Computed values

compound; space group; method; remark; magnetic moment per formula unit [μB]
C14H24CoN2O15P4; C2/c; rVV10; another spin order may be lower; 3.0
tetragonal Ti2Ba2KH3O4; I4/mmm; r2SCAN meta-GGA; -; 0.00